Computed values

When LiScO2 (lithium scandium oxide) in Pnma is calculated with r²SCAN, the conventional cell volume is 186.6 Å³ and the number of atoms in the cell is 16. We ran LDA on ordered In0.5Ga0.5P0.25As0.75 in R3m and found that its conventional cell volume (hexagonal axes, 24 atoms) is 578.8 Å³ and its volume per atom is 24.12 Å³. When WN2O7 in P21 is calculated with r2SCAN+rVV10, the conventional cell volume (Z = 2) is 244.0 Å³. We ran r2SCAN+rVV10 on Sn2S3Se in Pm and found that its conventional cell volume is 143.5 Å³ and its number of formula units Z is 1.